First-principles data

formula & symmetry & theory & result \\
\hline
W7Mo & R-3m & r²SCAN & volume of the conventional unit cell (hexagonal axes) 762.2 Å³; number of formula units Z 6 \\
MgRhP & P2₁3 & r²SCAN & volume of the conventional unit cell (Z = 4) 205.6 Å³ \\
Ba3EuRu2O9 & P63/mmc & r²SCAN & volume of the conventional unit cell (30 atoms) 450.3 Å³ \\
GaBP₂ & R3m & rSCAN & volume of the conventional unit cell (hexagonal axes, 12 atoms) 192.2 Å³ \\
Ga2STe2 & Imm2 & SCAN & volume of the conventional unit cell (Z = 2) 288.0 Å³ \\
VGa₁₂ & Im3̄ & GGA-PBEsol & volume of the conventional unit cell (Z = 2) 428.4 Å³; volume per atom 16.48 Å³ \\
HfGeN₂O & I4mm & r²SCAN & volume of the conventional unit cell (Z = 2) 151.5 Å³ \\
Ag₂In₂Te₃Se & C2 & HSE06 & volume of the conventional unit cell (16 atoms) 522.5 Å³ \\